Simulation summary

## BaCu2 [P6/mmm, No. 191]
MACE-MPA-0 (machine-learned potential) results
unit cell volume (Z = 1): 76.02 Å³

## ScYO3 [R-3, No. 148]
DFT-LDA results
unit-cell volume (hexagonal axes): 371.8 Å³
number of atoms in the cell: 30

## CsAsS3 [Immm, No. 71]
r²SCAN results
unit cell volume: 649.1 Å³
number of atoms in the cell: 20

## Ca2SnBi5 [Cmmm]
r2SCAN+rVV10 results
cell volume V: 473.3 Å³
number of atoms in the cell: 16

## cubic double perovskite strontium chromium rhenium oxide
r²SCAN results
conventional cell volume: 476.0 Å³
number of formula units Z: 4
volume per atom: 11.90 Å³

## Hf2TiWAl3 [P6mm]
r²SCAN results
volume of the unit cell: 119.5 Å³
number of formula units Z: 1

## MgSc2Au2 [P4/mbm, No. 127]
GGA-PBEsol results
cell volume: 199.4 Å³
number of atoms in the cell: 10

## Li4Sc3USe8 [R-3m, No. 166]
r²SCAN results
unit cell volume (hexagonal axes, 48 atoms): 1036 Å³

## CsBiCo2O6 [R-3, No. 148]
r²SCAN results
unit cell volume (hexagonal axes, 30 atoms): 499.2 Å³
volume per atom: 16.64 Å³

## RbK2PaS4 [P2/m, No. 10]
r2SCAN+rVV10 results
volume of the unit cell: 235.4 Å³
number of formula units Z: 1
volume per atom: 29.43 Å³

## CePdN [P4/nmm, No. 129]
r²SCAN results
unit cell volume (6 atoms): 109.9 Å³

## PbSiGe2 [Amm2]
r2SCAN+rVV10 results
unit-cell volume: 417.0 Å³
number of atoms in the cell: 16